formula; space group; theory; result
CsLuFeS3; Cmcm; r2SCAN+rVV10; "cell volume 615.6 Å³; number of formula units Z 4; volume per atom 25.65 Å³"
NbCl2F2; Immm; r2SCAN+D4; cell volume (20 atoms) 392.2 Å³
ErCoC; P4_2/mmc; MACE-MPA-0 (machine-learned potential); "cell volume 88.02 Å³; number of atoms in the cell 6"
Ag2CuIn; F-43m; r²SCAN; "cell volume 271.3 Å³; number of formula units Z 4"
VRuN; I-4m2; MACE-MPA-0 (machine-learned potential); "cell volume 129.9 Å³; number of formula units Z 4"
HfTi3O8; P-4m2; CHGNet 0.3.0 (machine-learned potential); "cell volume 148.2 Å³; number of atoms in the cell 12; volume per atom 12.35 Å³"
matlockite-type barium hydride chloride; -; vdW-DF2; cell volume (6 atoms) 147.9 Å³
Mo3RuPd2Si3; P3m1; GGA-PBE; cell volume (9 atoms) 150.9 Å³
Y2PtP; Amm2; BEEF-vdW; cell volume (Z = 2) 174.7 Å³
ScNbVMo; Pm; PET-OMAD-S (machine-learned potential); "cell volume 65.55 Å³; number of formula units Z 1; volume per atom 16.39 Å³"
Mg2B24C; P-4n2; r²SCAN; "cell volume 406.6 Å³; number of formula units Z 2"
ThCr2Si2-type BaPd2As2; -; PET-OMat-S (machine-learned potential); "cell volume 216.3 Å³; number of atoms in the cell 10"
AlGaN2; P3m1; MACE-MPA-0+D3(BJ) (machine-learned potential); "cell volume 43.82 Å³; number of formula units Z 1"
Mg2BrI3; Pm; MACE-MPA-0+D3(BJ) (machine-learned potential); "cell volume 195.7 Å³; number of atoms in the cell 6; volume per atom 32.61 Å³"
Ti4CN; P2/c; DFT-LDA; "cell volume (Z = 2) 149.3 Å³; volume per atom 12.44 Å³"
LaCrH6; R-3m; r²SCAN; "cell volume (hexagonal axes) 230.2 Å³; number of formula units Z 3"
Ag2InGaO4; P2/m; MACE-MPA-0 (machine-learned potential); "cell volume 111.6 Å³; number of formula units Z 1"
In2PAs; R3m; PBE+D3; "cell volume (hexagonal axes) 330.5 Å³; number of formula units Z 3"
ZrNiGe2; Pmn2_1; GGA-PBE; "cell volume (Z = 2) 132.0 Å³; volume per atom 16.50 Å³"
chromium antimonate (CrSbO4); Cmmm; GGA-PBE; cell volume (12 atoms) 133.6 Å³
TaNb2Ni2Al7; Cm; GGA-PBEsol; "cell volume (24 atoms) 357.2 Å³; volume per atom 14.88 Å³"
Ti2MoCo4Al; P4/mmm; r²SCAN; "cell volume 103.7 Å³; number of formula units Z 1"
In2AuBi3; Cm; GGA-PBEsol; cell volume (Z = 2) 330.9 Å³
Th2Se5; Pbcn; r2SCAN0; "cell volume 686.3 Å³; number of atoms in the cell 28; volume per atom 24.51 Å³"
B1 cadmium sulfide; -; HSE; cell volume (Z = 4) 162.2 Å³
Sr3Ca5As4; C2; MACE-MPA-0+D3(BJ) (machine-learned potential); "cell volume 682.4 Å³; number of atoms in the cell 24"
YSc3CNS2; C2/m; PET-OMat-S (machine-learned potential); "cell volume 506.0 Å³; number of atoms in the cell 32"
TaPt8; I4/mmm; EAM (force field); cell volume (Z = 2) 276.5 Å³
In2AlNSb2; P3m1; r²SCAN; "cell volume 155.8 Å³; number of formula units Z 1"
Nb3C2; C2/m; r²SCAN; "cell volume 262.4 Å³; number of atoms in the cell 20"
Ti2WRu3; P4/mmm; GGA-PBE; "cell volume 87.95 Å³; number of formula units Z 1; volume per atom 14.66 Å³"
Cd4SiS6; Cc; r2SCAN+rVV10; "cell volume 1006 Å³; number of formula units Z 4"